{"formula": "SrCaY2Se4", "sg": "P2/m", "xc": "r2SCAN+rVV10", "L* (CIELAB colour)": 34, "CIELAB red-green coordinate a*": 27, "b* coordinate in CIELAB colour space": -4, "CIE 1976 a,b chroma": 28}
{"formula": "La2Ir3PtSi4", "sg": "P-4m2, No. 115", "xc": "r2SCAN", "bare Drude plasma energy [eV]": 3.92, "lowest principal unscreened plasma frequency [eV]": 1.97, "energy of the lowest plasmon mode [eV]": 16.34, "LSPR quality factor −ε′/ε″ (λ = 633 nm)": 0.34, "opaque-surface solar absorptance α_sol [%]": 44, "VLT (10 nm film) [%]": 38}
{"formula": "AgScGeS3", "sg": "Pnma, No. 62", "xc": "r2SCAN shifted to the HSE06 gap", "calculated absorption onset relative to the band gap [eV]": 0.39, "energy at which direct absorption first reaches 10 per micrometre [eV]": 2.37, "α_direct at λ = 589 nm [per μm]": 1.3, "ideal solar conversion efficiency of a 0.5 micron thick PV cell without phonon-assisted absorption [%]": 19.4}
{"formula": "massicot (lead monoxide)", "case": "uniaxial strain ∥ [010]: +2%, transverse dimensions constant", "xc": "optB88-vdW", "calculated band gap [eV]": 1.9, "experimental value": "unstrained PbO (β-PbO massicot, orthorhombic, Pbcm): band gap 2.7 eV"}
{"formula": "GaTi8N4(001) surface", "sg": "I4/m, No. 87", "case": "outermost layer GaTi8N4, subsurface GaTi8N4", "xc": "r2SCAN", "mean in-plane tensile surface stress [N/m]": 0.6}
{"formula": "Pb3O(BO3)F", "sg": "Pbcm, No. 57", "xc": "r2SCAN+rVV10", "V_zz at the B nucleus [×10²¹ V/m²]": 2.66, "boron electric field gradient (EFG) asymmetry parameter": 0.03, "magnitude of the B quadrupole coupling constant [MHz]": 2.61, "highest NQR transition frequency for B [MHz]": 1.30, "V_zz at the F nucleus [×10²¹ V/m²]": -3.23, "fluorine electric field gradient (EFG) asymmetry parameter": 0.28}
{"formula": "Cd3HgTe4", "sg": "R3m, No. 160", "case": "uniaxial strain ε = +1.5% along [1-100]", "xc": "PBEsol+D3(BJ)", "volume per atom [A^3/atom]": 33}
{"formula": "SrPd2Bi3", "sg": "C2/m", "xc": "r2SCAN+rVV10", "calculated band gap including spin-orbit coupling [eV]": 0.00}